Computed values

Gd2O5Pd2 [P4_2/m]; r2SCAN; Gd root mean square displacement (1D RMSD) at 0 K 0.032 angstrom; Pd root mean square displacement (1D RMSD) at 0 K 0.032 angstrom; O root mean square displacement (1D RMSD) at 0 K 0.054 angstrom
F-43m CdS(110) on Fm-3m SnF3(100); r2SCAN+rVV10; work of interfacial separation 0.49 J/m²; shortest interatomic distance across the interface 2.48 angstrom; interface dipole (ID) -0.29 eV
vanadium diselenide [P6_3/mmc]; r2SCAN+D3(BJ); ΔH_f -0.83 eV/atom
AgB4FO6 [C2]; r2SCAN (remark: signs depend on the cell's orientation); 41 component of the linear electro-optic tensor r 0.15 pm/V; 32 component of the linear electro-optic tensor r -0.08 pm/V
ScZr2Co9 [R-3m]; r2SCAN; ρλ figure of merit along the worst transport axis 18.5 ×10⁻¹⁶ Ω m²; degree of transport spin polarisation 57 %
tetragonal CHN, 0.5 GPa; vdW-DF-cx; atomic volume 12.5 A^3/atom
LiBaAs [P-6m2]; r2SCAN+rVV10; vibrational Helmholtz energy A_vib at 50 K 32 meV/atom; vibrational Helmholtz energy A_vib at 100 K 27 meV/atom; vibrational Helmholtz energy A_vib at 200 K 6 meV/atom; vibrational Helmholtz energy A_vib at 298 K -26 meV/atom; vibrational Helmholtz energy A_vib at 600 K -166 meV/atom; vibrational Helmholtz energy A_vib at 1000 K -411 meV/atom
Cs3F6Sb [R3]; PBEsol; electron effective mass m* 1.39 mₑ
BaCuGa [P6_3/mmc], spin-orbit: if heavy; r2SCAN with the coupling to phonons; r2SCAN electronic specific heat coefficient γ, including any spin-orbit correction 9.53 mJ/(mol K²)
N8TaY3Zr3 [R-3m]; r2SCAN+rVV10; mean density of states in a window of roughly ±0.4 eV centred on E_F 0.155 states/eV per atom
Ga3RhScSn2Y2 [Amm2]; r2SCAN; shear modulus 47.2 GPa; Young's modulus 118 GPa; Poisson's ratio ν 0.25; ρ_calc 6.79 g/cc; bulk modulus under hydrostatic loading 78.6 GPa; universal anisotropy index A^U 0.72
B3GaSb4 [P3m1]; SevenNet-0 (machine-learned potential); frequency of the lowest Γ-point optical mode (negative values denote imaginary frequencies) 34.77 cm^-1